{"formula": "AuAg₂I₃", "sg": "Cmcm", "xc": "SevenNet-0 (machine-learned potential)", "remark": "doubtful: it relaxed to a cell whose proportions differ from the given one's by over 8%", "volume of the unit cell (24 atoms) [Å³]": 750.3}
{"formula": "Y2Sc2Te3Se2S2", "sg": "P2/m", "xc": "r2SCAN", "volume of the unit cell [Å³]": 323.4, "number of formula units Z": 1}
{"formula": "antifluorite Na₂O", "xc": "r2SCAN", "conventional cell volume (12 atoms) [Å³]": 164.8}
{"formula": "MgYSc₂Zn₄", "sg": "R-3m", "xc": "PET-MAD-S 1.6 (machine-learned potential)", "unit cell volume (hexagonal axes, Z = 3) [Å³]": 465.8, "volume per atom [Å³]": 19.41}